DFT results

| compound | space group | method | incompressibility [GPa] |
|---|---|---|---|
| Ag2 Co2 Cu1 | R3m | MACE-MPA-0 (machine-learned potential) | 127 |
| Cu2 Ge1 Mg1 Se4 | Pmn2<sub>1</sub> | r2SCAN+rVV10 | 65 |